* monoclinic Rh2Sc4Y (P2_1/m): r2SCAN meta-GGA Curie point temperature 12 K, T_ord (mean field) 15 K, Curie-Weiss temperature θCW 15 K, magnon bandwidth 64 meV